Simulation summary

Compound  Symmetry  System  Functional  Result  lab value
In₂MgN₂  R3̄m  -  r²SCAN, harmonic  ratio of the frequencies just above and just below the lowest phonon gap in r2SCAN (1 for a gapless spectrum) 1; r2SCAN-calculated energy of zero-point motion 53.4 meV atom⁻¹; r2SCAN phonon entropy S_ph(298 K) 118.0 J/(mol K)  -
AlMg₁₁Ba  C2/m  -  r²SCAN, harmonic  ratio of the frequencies just above and just below the lowest phonon gap in r2SCAN (1 for a gapless spectrum) 1; r2SCAN-calculated energy of zero-point motion 31.8 meV atom⁻¹; r2SCAN phonon entropy S_ph(298 K) 421 J/(mol K)  -
YAl2Si2  P-3m1  -  r²SCAN, harmonic  ratio of the frequencies just above and just below the lowest phonon gap in r2SCAN (1 for a gapless spectrum) 1.21; r2SCAN-calculated energy of zero-point motion 45.3 meV atom⁻¹; r2SCAN phonon entropy S_ph(298 K) 126.0 J/(mol K)  -
Mo2BC  Cmcm  -  r²SCAN, harmonic  ratio of the frequencies just above and just below the lowest phonon gap in r2SCAN (1 for a gapless spectrum) 1.2; r2SCAN-calculated energy of zero-point motion 72.6 meV atom⁻¹; r2SCAN phonon entropy S_ph(298 K) 70.0 J/(mol K)  -
TiErGe  P4/nmm  -  r²SCAN, harmonic  ratio of the frequencies just above and just below the lowest phonon gap in r2SCAN (1 for a gapless spectrum) 1.16; r2SCAN-calculated energy of zero-point motion 29.5 meV atom⁻¹; r2SCAN phonon entropy S_ph(298 K) 102.9 J/(mol K)  -
Ni₂LaGeSb  P4/nmm  -  r²SCAN+rVV10, harmonic  ratio of the frequencies just above and just below the lowest phonon gap in r2SCAN (1 for a gapless spectrum) 1; r2SCAN-calculated energy of zero-point motion 28.3 meV atom⁻¹; r2SCAN phonon entropy S_ph(298 K) 177.5 J/(mol K)  -
Al₄La  I4/mmm  -  r²SCAN+rVV10, harmonic  ratio of the frequencies just above and just below the lowest phonon gap in r2SCAN (1 for a gapless spectrum) 1.14; r2SCAN-calculated energy of zero-point motion 39.0 meV atom⁻¹; r2SCAN phonon entropy S_ph(298 K) 147.5 J/(mol K)  -
MgZrB₂O₆  R3̄  -  r²SCAN, harmonic  ratio of the frequencies just above and just below the lowest phonon gap in r2SCAN (1 for a gapless spectrum) 1.25; r2SCAN-calculated energy of zero-point motion 99.8 meV atom⁻¹; r2SCAN phonon entropy S_ph(298 K) 136 J/(mol K)  -
Hf₃Sr₂O₈  C2/m  -  r²SCAN, harmonic  ratio of the frequencies just above and just below the lowest phonon gap in r2SCAN (1 for a gapless spectrum) 1; r2SCAN-calculated energy of zero-point motion 60.5 meV atom⁻¹; r2SCAN phonon entropy S_ph(298 K) 285 J/(mol K)  -
Al₂NiDy₂Ca₂Sr₂O₁₁  C2/m  -  r²SCAN, harmonic  ratio of the frequencies just above and just below the lowest phonon gap in r2SCAN (1 for a gapless spectrum) 1.02; r2SCAN-calculated energy of zero-point motion 63.5 meV atom⁻¹; r2SCAN phonon entropy S_ph(298 K) 404 J/(mol K)  -
Ag₂CuNa₂CsSb₂  C2/m  -  r²SCAN+rVV10, harmonic  ratio of the frequencies just above and just below the lowest phonon gap in r2SCAN (1 for a gapless spectrum) 1.09; r2SCAN-calculated energy of zero-point motion 19.4 meV atom⁻¹; r2SCAN phonon entropy S_ph(298 K) 367.2 J/(mol K)  -
In₂Y₅O₂  Imma  -  r²SCAN, harmonic  ratio of the frequencies just above and just below the lowest phonon gap in r2SCAN (1 for a gapless spectrum) 1.28; r2SCAN-calculated energy of zero-point motion 32.5 meV atom⁻¹; r2SCAN phonon entropy S_ph(298 K) 314.1 J/(mol K)  -
Si3P4  I-42m  -  r²SCAN, harmonic  ratio of the frequencies just above and just below the lowest phonon gap in r2SCAN (1 for a gapless spectrum) 1.05; r2SCAN-calculated energy of zero-point motion 59.0 meV atom⁻¹; r2SCAN phonon entropy S_ph(298 K) 140.7 J/(mol K)  -
AgMgSb  I4̄c2  -  r²SCAN+rVV10, harmonic  ratio of the frequencies just above and just below the lowest phonon gap in r2SCAN (1 for a gapless spectrum) 1.11; r2SCAN-calculated energy of zero-point motion 23.3 meV atom⁻¹; r2SCAN phonon entropy S_ph(298 K) 123.9 J/(mol K)  -
SnHg₂SiP₄  I4̄  -  r²SCAN, harmonic  ratio of the frequencies just above and just below the lowest phonon gap in r2SCAN (1 for a gapless spectrum) 1.48; r2SCAN-calculated energy of zero-point motion 40.9 meV atom⁻¹; r2SCAN phonon entropy S_ph(298 K) 260.8 J/(mol K)  -
NaTl2BiF6  C2/c  element: F  r²SCAN, harmonic  ratio of the frequencies just above and just below the lowest phonon gap in r2SCAN (1 for a gapless spectrum) 1.08; r2SCAN-calculated energy of zero-point motion 30.2 meV atom⁻¹; r2SCAN phonon entropy S_ph(298 K) 388 J/(mol K); r2SCAN mean phonon frequency ⟨ω⟩ of the F sublattice 205 1/cm; mean force constant of F (r2SCAN) 61 N/m; single-axis r.m.s. atomic displacement √⟨u²⟩ of F at T = 0 K (r2SCAN meta-GGA) 0.0785 Å  -
V₁₆ScBi₁₅O₆₄  I4̄m2  -  r²SCAN, harmonic  ratio of the frequencies just above and just below the lowest phonon gap in r2SCAN (1 for a gapless spectrum) 1.55; r2SCAN-calculated energy of zero-point motion 64.1 meV atom⁻¹; r2SCAN phonon entropy S_ph(298 K) 2323 J/(mol K)  -
GaPtBa₂O₂  P4/nmm  -  r²SCAN, harmonic  ratio of the frequencies just above and just below the lowest phonon gap in r2SCAN (1 for a gapless spectrum) 1.42; r2SCAN-calculated energy of zero-point motion 30.6 meV atom⁻¹; r2SCAN phonon entropy S_ph(298 K) 215.4 J/(mol K)  -
SrCa2Mg  P4mm  -  r²SCAN, harmonic  ratio of the frequencies just above and just below the lowest phonon gap in r2SCAN (1 for a gapless spectrum) 1; r2SCAN-calculated energy of zero-point motion 21.0 meV atom⁻¹; r2SCAN phonon entropy S_ph(298 K) 170.0 J/(mol K)  -
AlGa₃Ca₃  Imm2  -  r²SCAN, harmonic  ratio of the frequencies just above and just below the lowest phonon gap in r2SCAN (1 for a gapless spectrum) 1.31; r2SCAN-calculated energy of zero-point motion 28.3 meV atom⁻¹; r2SCAN phonon entropy S_ph(298 K) 249.9 J/(mol K)  -
Mg₃Ba₂F₁₀  C2/m  -  r²SCAN, harmonic  ratio of the frequencies just above and just below the lowest phonon gap in r2SCAN (1 for a gapless spectrum) 1; r2SCAN-calculated energy of zero-point motion 50.3 meV atom⁻¹; r2SCAN phonon entropy S_ph(298 K) 366 J/(mol K)  -
Ta₂Si  I4/mcm  element: Ta  r²SCAN, harmonic  ratio of the frequencies just above and just below the lowest phonon gap in r2SCAN (1 for a gapless spectrum) 1.74; r2SCAN-calculated energy of zero-point motion 41.0 meV atom⁻¹; r2SCAN phonon entropy S_ph(298 K) 87.3 J/(mol K); average vibrational frequency of Ta (r2SCAN) 137 1/cm; mean force constant of Ta (r2SCAN) 226 N/m; single-axis r.m.s. atomic displacement √⟨u²⟩ of Ta at T = 0 K (r2SCAN meta-GGA) 0.0273 Å  standard entropy = 105.5 J/(mol K) (298 K)
Ga₂O₃  Im3̄m  -  r²SCAN, harmonic  ratio of the frequencies just above and just below the lowest phonon gap in r2SCAN (1 for a gapless spectrum) 1; r2SCAN-calculated energy of zero-point motion 68.2 meV atom⁻¹; r2SCAN phonon entropy S_ph(298 K) 90.5 J/(mol K)  Ga2O3 (β, monoclinic, C2/m): standard entropy = 85 J/(mol K)
SrH(OH)  P4/nmm  -  r²SCAN, harmonic  ratio of the frequencies just above and just below the lowest phonon gap in r2SCAN (1 for a gapless spectrum) 1.13; r2SCAN-calculated energy of zero-point motion 133.4 meV atom⁻¹; r2SCAN phonon entropy S_ph(298 K) 69.2 J/(mol K)  -